{"compound": "SiC", "system": "N migration by the interstitial mechanism, 3C, charge 0, unpaired electrons: 1", "method": "RPA+ on r2SCAN's orbitals", "remark": "r2SCAN's gap at that k-point is only 0.27 eV in one structure, and the RPA is unsure at small gaps; r2SCAN's own value at that k-point differs by 0.58 eV from that with the cell's usual sampling, so the defect's levels disperse or its state differs; The program warned of lost_moment; this method missed its lab check", "E_m (3D) [eV]": 2.03}
{"compound": "Si", "system": "Sn migration by the interstitial mechanism, diamond-cubic, charge +2", "method": "RPA+ on r2SCAN's orbitals", "E_m (3D) [eV]": 1.09}